First-principles data

[PBEsol] InGaAl3As5 (Imm2): cell volume = 477.4 Å³, number of formula units Z = 2
[r2SCAN] GaAlAs2 (P-3m1): cell volume (4 atoms) = 74.71 Å³
[r²SCAN-L] L21 TiFe2Ga: cell volume (16 atoms) = 195.3 Å³
[r2SCAN] HfIrPd2 (P4/mmm): cell volume = 62.44 Å³, number of atoms in the cell = 4
[PBEsol] LaIr2Al2B (P4/mmm): cell volume (6 atoms) = 99.27 Å³
[PET-OMat-S (machine-learned potential)] Y4CoIrPd (P2/m): cell volume = 315.9 Å³, number of atoms in the cell = 14
[PBEsol] YScAl2N4 (C2): cell volume = 342.8 Å³, number of atoms in the cell = 32
[MACE-MPA-0 (machine-learned potential)] BaZrTiO5 (C2/c): cell volume = 515.6 Å³, number of formula units Z = 4
[PET-OMAD-S (machine-learned potential)] rutile tungsten dioxide (P4_2/mnm): cell volume = 65.87 Å³, number of formula units Z = 2, volume per atom = 10.98 Å³
[PBEsol] Zr6MnCo12ZnAl6 (R-3): cell volume (hexagonal axes, Z = 3) = 1074 Å³
[r²SCAN+U] Sr16MnV7O32 (C2/m): cell volume (Z = 2) = 1483 Å³, volume per atom = 13.24 Å³
[vdW-DF-C09] RuV2NbO8 (C2/m): cell volume (Z = 2) = 246.4 Å³
[PET-OMat-S (machine-learned potential)] Ti3CN (R3m): cell volume (hexagonal axes) = 175.8 Å³, number of formula units Z = 3
[r2SCAN] NaCl-type neptunium monoxide: cell volume = 117.4 Å³, number of atoms in the cell = 8
[r2SCAN] HfTi2 (P6/mmm): cell volume (3 atoms) = 56.64 Å³, volume per atom = 18.88 Å³
[r2SCAN] Ta2Ru3Sn2 (R3m): cell volume (hexagonal axes, Z = 3) = 366.2 Å³
[r2SCAN] IrPdSi2 (P2_1/m): cell volume (Z = 2) = 116.6 Å³, volume per atom = 14.58 Å³
[HSE06] SrAsH (R3m): cell volume (hexagonal axes) = 201.2 Å³, number of atoms in the cell = 9
[MS1] Rb3LuBr4Cl2 (P-1): cell volume = 390.0 Å³, number of atoms in the cell = 10
[MACE-MPA-0 (machine-learned potential)] TmNi2Si2 (I4/mmm): cell volume = 148.2 Å³, number of formula units Z = 2
[PBEsol] GaAlP2 (P-4m2): cell volume = 81.20 Å³, number of atoms in the cell = 4
[MACE-MPA-0 (machine-learned potential)] CaGaSnH (P3m1): cell volume = 81.27 Å³, number of atoms in the cell = 4
[HSE06] LaBO3 (Pnma): cell volume (Z = 4) = 247.4 Å³
[PBEsol] Al4P3As (P-4m2): cell volume = 168.9 Å³, number of formula units Z = 1, volume per atom = 21.11 Å³